With r2SCAN, we obtain for B19 PtMo (at 300 K) a frequency at 50% cumulative lattice thermal conductivity of 113 1/cm and a frequency at 90% cumulative lattice thermal conductivity of 181 1/cm.
With r2SCAN, we obtain for rhombohedral TbNaS2 (R-3m) (at 300 K) a frequency at 50% cumulative lattice thermal conductivity of 67 1/cm and a frequency at 90% cumulative lattice thermal conductivity of 130 1/cm.
Calculations on kieserite-type ZnSeO4·H2O (at 300 K) with r2SCAN yield a frequency at 50% cumulative lattice thermal conductivity of 55 1/cm.
Calculations on orthorhombic TaCa2N3 (Cmc21) (at 600 K) with r2SCAN yield a frequency at 50% cumulative lattice thermal conductivity of 60 1/cm and a frequency at 90% cumulative lattice thermal conductivity of 180 1/cm.
With r2SCAN, we obtain for NiCr2Se4 (C2/m) (at 600 K) a frequency at 50% cumulative lattice thermal conductivity of 66 1/cm and a frequency at 90% cumulative lattice thermal conductivity of 131 1/cm.
With r2SCAN, we obtain for hexagonal sodium peroxide (Na2O2) (P-62m) (at 300 K) a frequency at 50% cumulative lattice thermal conductivity of 94 1/cm and a frequency at 90% cumulative lattice thermal conductivity of 244 1/cm.
Calculations on CsYbS2 (P63/mmc) (at 600 K) with r2SCAN+rVV10 yield a frequency at 50% cumulative lattice thermal conductivity of 58 1/cm and a frequency at 90% cumulative lattice thermal conductivity of 100 1/cm.
Calculations on double perovskite OsInCa2O6 (at 600 K) with r2SCAN yield a frequency at 50% cumulative lattice thermal conductivity of 67 1/cm and a frequency at 90% cumulative lattice thermal conductivity of 241 1/cm.
With r2SCAN+rVV10, we obtain for B3 aluminum antimonide (at 300 K) a frequency at 50% cumulative lattice thermal conductivity of 59 1/cm and a frequency at 90% cumulative lattice thermal conductivity of 100 1/cm.
With r2SCAN, we obtain for xenotime-type lutetium phosphate (at 600 K) a frequency at 50% cumulative lattice thermal conductivity of 70 1/cm and a frequency at 90% cumulative lattice thermal conductivity of 176 1/cm.
Calculations on tetragonal Ga3CuP2Se2 (P-4m2) (at 300 K) with r2SCAN yield a frequency at 50% cumulative lattice thermal conductivity of 39 1/cm and a frequency at 90% cumulative lattice thermal conductivity of 106 1/cm.
Calculations on rhombohedral DyRbO2 (R-3m) (at 300 K) with r2SCAN yield a frequency at 50% cumulative lattice thermal conductivity of 84 1/cm and a frequency at 90% cumulative lattice thermal conductivity of 157 1/cm.
Calculations on Ga5P3Te3 (Pmm2) (at 600 K) with r2SCAN+rVV10 yield a frequency at 50% cumulative lattice thermal conductivity of 55 1/cm and a frequency at 90% cumulative lattice thermal conductivity of 113 1/cm.
Calculations on orthorhombic Cu2K3O4 (Cmcm) (at 300 K) with r2SCAN yield a frequency at 50% cumulative lattice thermal conductivity of 60 1/cm and a frequency at 90% cumulative lattice thermal conductivity of 287 1/cm.
Calculations on rhombohedral Bi2Se2S (R3m) (at 300 K) with r2SCAN+rVV10 yield a frequency at 50% cumulative lattice thermal conductivity of 28 1/cm and a frequency at 90% cumulative lattice thermal conductivity of 95 1/cm.
Calculations on Mg2Cd3Se5 (I-4m2) (at 300 K) with r2SCAN+rVV10 yield a frequency at 50% cumulative lattice thermal conductivity of 30 1/cm and a frequency at 90% cumulative lattice thermal conductivity of 80 1/cm.
Calculations on trigonal Mg5BaSb4 (P-3m1) (at 300 K) with r2SCAN+rVV10 yield a frequency at 50% cumulative lattice thermal conductivity of 52 1/cm and a frequency at 90% cumulative lattice thermal conductivity of 102 1/cm.
Calculations on orthorhombic CrAlS3 (Pnma) (at 600 K) with r2SCAN yield a frequency at 50% cumulative lattice thermal conductivity of 69 1/cm and a frequency at 90% cumulative lattice thermal conductivity of 152 1/cm.
With r2SCAN+rVV10, we obtain for tetragonal Mg2SiSe4 (I-42m) (at 600 K) a frequency at 50% cumulative lattice thermal conductivity of 38 1/cm and a frequency at 90% cumulative lattice thermal conductivity of 117 1/cm.
Calculations on trigonal Ba3Ge6O9N4 (P3) (at 300 K) with r2SCAN yield a frequency at 50% cumulative lattice thermal conductivity of 38 1/cm and a frequency at 90% cumulative lattice thermal conductivity of 149 1/cm.
Calculations on rhombohedral bismuth telluride (Bi2Te3) (R3m) (at 600 K) with r2SCAN+rVV10 yield a frequency at 50% cumulative lattice thermal conductivity of 21 1/cm and a frequency at 90% cumulative lattice thermal conductivity of 76 1/cm.
Calculations on orthorhombic Al3O3N (Pnma) (at 600 K) with r2SCAN yield a frequency at 50% cumulative lattice thermal conductivity of 135 1/cm and a frequency at 90% cumulative lattice thermal conductivity of 359 1/cm.
Calculations on SrLaMo2O8 (I-4) (at 600 K) with r2SCAN+U yield a frequency at 50% cumulative lattice thermal conductivity of 53 1/cm and a frequency at 90% cumulative lattice thermal conductivity of 182 1/cm.
With r2SCAN+rVV10, we obtain for orthorhombic Ga2BaSe4 (Cccm) (at 300 K) a frequency at 50% cumulative lattice thermal conductivity of 36 1/cm and a frequency at 90% cumulative lattice thermal conductivity of 115 1/cm.
With r2SCAN, we obtain for Ca2La3Sb3O14 (R-3m) (at 600 K) a frequency at 50% cumulative lattice thermal conductivity of 74 1/cm and a frequency at 90% cumulative lattice thermal conductivity of 313 1/cm.
Calculations on triclinic CuB2S4O16 (P-1) (at 300 K) with r2SCAN yield a frequency at 50% cumulative lattice thermal conductivity of 58 1/cm.
With r2SCAN+rVV10, we obtain for rhombohedral TbRbSe2 (R-3m) (at 300 K) a frequency at 50% cumulative lattice thermal conductivity of 53 1/cm and a frequency at 90% cumulative lattice thermal conductivity of 106 1/cm.
With r2SCAN, we obtain for orthorhombic CrAlZnS4 (Imma) (at 600 K) a frequency at 50% cumulative lattice thermal conductivity of 60 1/cm and a frequency at 90% cumulative lattice thermal conductivity of 163 1/cm.
With r2SCAN, we obtain for α-Sr2CuB2O6 (at 300 K) a frequency at 50% cumulative lattice thermal conductivity of 52 1/cm and a frequency at 90% cumulative lattice thermal conductivity of 142 1/cm.
Calculations on trigonal GaFeAg2O4 (P-3m1) (at 300 K) with r2SCAN+U yield a frequency at 50% cumulative lattice thermal conductivity of 85 1/cm and a frequency at 90% cumulative lattice thermal conductivity of 217 1/cm.
With r2SCAN+rVV10, we obtain for orthorhombic ytterbium(II) bromide (YbBr2) (Pbcn) (at 300 K) a frequency at 50% cumulative lattice thermal conductivity of 22 1/cm and a frequency at 90% cumulative lattice thermal conductivity of 83 1/cm.
With r2SCAN, we obtain for rutile SnO2 (P42/mnm) (at 600 K) a frequency at 50% cumulative lattice thermal conductivity of 105 1/cm and a frequency at 90% cumulative lattice thermal conductivity of 250 1/cm.